We ran optB88-vdW on Ti2TaZrSi4 (Pmmm) and found that its electronic DOS in a window of about ±0.2 eV centered on the Fermi energy is 0.542 states/eV per atom. When In2NAs (R3m) (on the lattice of In2NP) is calculated with PBEsol+SOC, the electronic DOS in a window of about ±0.2 eV centered on the Fermi energy is 0.158 states/eV per atom and the Fermi-surface average of v_F is 3.590 10⁵ m/s. We ran DFT (r2SCAN) on MoHfTa2P4 (P3m1) and found that its electronic DOS in a window of about ±0.2 eV centered on the Fermi energy is 0.250 states/eV per atom. When Ti2Nb2CN (Pm) (on the lattice of Hf2Ti2CN) is calculated with hybrid DFT (HSE06), the electronic DOS in a window of about ±0.2 eV centered on the Fermi energy is 0.383 states/eV per atom. When Pt3FePdNi3 (P4mm) is calculated with DFT (r2SCAN), the electronic DOS in a window of about ±0.2 eV centered on the Fermi energy is 0.924 states/eV per atom, the spin polarization near the Fermi level is -63.68 % and the maximum site-projected spin moment is 3.269 Bohr magnetons. We ran r²SCAN+SOC on ZrHfN (Cmmm) and found that its electronic DOS in a window of about ±0.2 eV centered on the Fermi energy is 0.410 states/eV per atom. When W2MoAl (P42/mmc) is calculated with LDA+SOC, the electronic DOS in a window of about ±0.2 eV centered on the Fermi energy is 0.418 states/eV per atom. We ran hybrid DFT (HSE06) on the (010) facet of Mo3Nb2Ti (Cmm2) (6.8 Å film) and found that its electronic DOS in a window of about ±0.2 eV centered on the Fermi energy is 1.032 states/eV per atom.